First-principles data

Crystal; Symmetry; Functional; Second-order elastic constant C11 [GPa]; Second-order elastic constant C12 [GPa]; Second-order elastic constant C13 [GPa]; Second-order elastic constant C22 [GPa]; Second-order elastic constant C23 [GPa]; Second-order elastic constant C33 [GPa]
La2Pt6Sn; C2/m, No. 12; r²SCAN; 215; 111; 114; 228; 122; 205